Task: estimate the DFT-PBE result for Ca<sub>3</sub>Ni<sub>4</sub>Si<sub>4</sub>Ti<sub>3</sub> [#164].
Answer: energy relative to competing phases 93 meV atom⁻¹, atomization energy per atom 4.79 eV atom⁻¹ and density of states at the Fermi level 0.74 per eV per atom

Q: What does DFT-r2SCAN give for AsCrSe<sub>3</sub>V<sub>3</sub> [#156]?
A: The energy relative to competing phases is 38 meV atom⁻¹.

Task: estimate the DFT-r2SCAN result for Ac<sub>3</sub>GaN [#62].
Answer: energy relative to competing phases -6 meV atom⁻¹ and density of states at the Fermi level 0.73 per eV per atom

Q: What does DFT-r2SCAN give for Cu<sub>3</sub>Li<sub>3</sub>O<sub>8</sub>V<sub>2</sub> [#6]?
A: The energy relative to competing phases is 27 meV atom⁻¹.

Q: What does r2SCAN+rVV10 give for LiInSnTe4 [I-4]?
A: The energy relative to competing phases is 20 meV atom⁻¹.

Q: What does r2SCAN+U give for F<sub>8</sub>FeMn [#44]?
A: The energy relative to competing phases is 37 meV atom⁻¹.

Q: What does r2SCAN+U give for BiO<sub>6</sub>RbV<sub>2</sub> [#123]?
A: The energy relative to competing phases is 58 meV atom⁻¹.

Q: What does DFT-r2SCAN give for CuPSe [#36]?
A: The energy relative to competing phases is 21 meV atom⁻¹.

Q: What does DFT-r2SCAN give for F<sub>8</sub>LaTa [#81]?
A: The energy relative to competing phases is 9 meV atom⁻¹.

Q: What does DFT-r2SCAN give for PPaPt [#109]?
A: The energy relative to competing phases is 29 meV atom⁻¹ and the density of states at the Fermi level is 0.48 per eV per atom.

Q: What does LAK give for LiMgP [P-43m]?
A: The energy relative to competing phases is 16 meV atom⁻¹.

Task: estimate the r2SCAN+rVV10 result for Li2MoAgB4 [P-6m2].
Answer: energy relative to competing phases 16 meV atom⁻¹ and density of states at the Fermi level 0.24 per eV per atom

Task: estimate the r2SCAN+rVV10 result for Br<sub>12</sub>Ca<sub>7</sub>Hg<sub>5</sub>O<sub>6</sub> [#6].
Answer: energy relative to competing phases 23 meV atom⁻¹

Q: What does r2SCAN+rVV10 give for AsIn<sub>3</sub>Se<sub>3</sub> [#160]?
A: The energy relative to competing phases is 1 meV atom⁻¹.

Q: What does DFT-r2SCAN give for Be<sub>2</sub>H<sub>7</sub>La [#4]?
A: The energy relative to competing phases is 36 meV atom⁻¹.

Task: estimate the DFT-r2SCAN result for AuF<sub>2</sub>Li [#166].
Answer: energy relative to competing phases 22 meV atom⁻¹